Simulation summary

1. TiFeIrIn (F-43m), (111) surface, ending in Fe over In and, on the other side, ending in Ti over Ir: r2SCAN averaged surface energy E_surf 1.79 J/m², half the trace of the mean surface stress tensor (tensile positive) -0.8 N/m
2. BrCl2KMn (P4/mmm, No. 123): r2SCAN+U+rVV10 electron effective mass for density of states calculations 1.3 m₀, N_C (300 K) 3.6e+19 cm⁻³, separation between the lowest conduction band and the next one of the same spin 0.22 eV, hole effective mass m_p* 1.9 m₀, valence-band density-of-states effective mass 7.4 m₀, N_v at 300 K 5.1e+20 cm⁻³
3. RuScZn2 (I4/mmm, No. 139): optB88-vdW DOS near E_F (about ±0.2 eV) 0.372 states/eV per atom, average Fermi velocity 5.960 10⁵ m/s
4. Gd2O6Ru (C2/c, No. 15): r2SCAN energy separation to the next valence band of the same spin 0.01 eV
5. CsI5 (Cmcm, No. 63): r2SCAN+rVV10 distance to the convex hull 35 meV per atom, cohesive energy of the solid 1.95 eV per atom, D_calc 4.59 g/cm3, SOC-corrected formation energy -0.601 eV per atom
6. GaGe3Zr2 (Amm2, No. 38): r2SCAN compression modulus 117 GPa
7. CrHf2In (P4/mmm, No. 123): r2SCAN Hf spin moment magnitude (with SOC) 0.15 μB, Cr spin moment magnitude (with SOC) 0.78 μB
8. orthorhombic Ta5B6 (010)/cubic ZrN (100): r2SCAN+rVV10 minimum atom–atom distance between film and substrate 2.26 Å
9. Li2Cd2PSb (R3m): SevenNet-l3i5 (machine-learned potential) lowest Γ-point phonon frequency excluding acoustic modes (imaginary reported as negative) 39.60 cm⁻¹
10. BiNaSTe (P21/m, No. 11): r2SCAN+rVV10 compression modulus 39 GPa
11. Cl6InNaU (P-31c, No. 163): r2SCAN+U m* of holes parallel to the (001) plane 1.2 m₀, c-axis hole mass m_h,c 2.6 m₀
12. GdScO3 (Pnma): B3LYP (remark: in its own antiferromagnetic order) net spin moment 0.00 μ_B/atom
13. ordered Sn0.4Ge0.6S0.4Te0.6 (Cm, No. 8), uniaxially strained by +1% along [100], zero transverse strain: PBEsol (remark: without LO-TO splitting) top zone-centre optical mode 231 cm⁻¹
14. AlIr2Mg3Y3 (P-62m, No. 189): r2SCAN real part of the dielectric function at 633 nm -7.1, imaginary permittivity ε″ at 633 nm 22
15. Cl5NbP4S10 (P-1, No. 2): r2SCAN+rVV10 shifted to the HSE06 gap theoretical absorption onset energy minus bandgap 0.07 eV, direct optical absorption onset E_onset at 10 μm⁻¹ 3.60 eV, α_dir(589 nm) 0.98 per μm, ideal solar cell efficiency η (thickness L = 0.5 μm, direct absorption) 18.8 %
16. TiHf2C2N (P3m1), neutral Ti vacancy, 24-atom cell: r2SCAN-L DOS near E_F (about ±0.4 eV) 0.226 states/eV per atom